First-principles data

hybrid DFT (HSE06) run on cubic Zn2Ti3O8, O 1s core level finished: binding energy from the valence band top = 526.37 eV
hybrid DFT (HSE06) run on Sr4Hf3O10 [I4/mmm], Sr 3d5/2 core level finished: binding energy from the valence band top = 130.36 eV
DFT (r2SCAN) run on barium ruthenium oxide (Ba5Ru2O10) [P63/mmc], O 1s core level, reference: IrO2, in space group 136 finished: binding energy from the valence band top = 528.22 eV, binding energy shift = -1.78 eV, initial state part of the shift = -2.52 eV, screening part of the shift = 0.73 eV
hybrid DFT (HSE06) run on β-trisilicon tetranitride, N 1s core level finished: binding energy from the valence band top = 395.35 eV
hybrid DFT (HSE06) run on La4Ga6O15 [Ima2], O 1s core level finished: binding energy from the valence band top = 526.97 eV
DFT (r2SCAN) run on strontium bismuth oxide (SrBi2O6) [P-31m], Bi 4f core level, reference: bismuth, in space group 166 finished: binding energy from the valence band top = 156.43 eV, binding energy shift = -0.57 eV, initial state part of the shift = -1.89 eV, screening part of the shift = 1.32 eV
DFT (r2SCAN) run on Aurivillius-phase strontium bismuth tantalum oxide [Cmc21], Ta 4f core level, reference: tantalum, in space group 229 finished: binding energy from the valence band top = 23.49 eV, binding energy shift = 1.89 eV, initial state part of the shift = 0.14 eV, screening part of the shift = 1.75 eV
hybrid DFT (HSE06) run on barium hafnium oxide (Ba4HfO6) [R-3c], Ba 3d5/2 core level finished: binding energy from the valence band top = 773.51 eV
DFT (r2SCAN) run on Sr2Ti3O8 [C2/m], Sr 3d core level, reference: strontium, in space group 225 finished: binding energy from the valence band top = 130.59 eV, binding energy shift = -3.61 eV, initial state part of the shift = -5.30 eV, screening part of the shift = 1.69 eV
r2SCAN+U run on sodium calcium vanadium fluoride (NaCaVF6) [P42nm], Na 1s core level finished: binding energy from the valence band top = 1070.59 eV
hybrid DFT (HSE06) run on β-plumbous oxide [Pbcm], Pb 4f7/2 core level finished: binding energy from the valence band top = 134.58 eV
hybrid DFT (HSE06) run on anosovite-type tritantalum pentanitride, N 1s core level finished: binding energy from the valence band top = 394.31 eV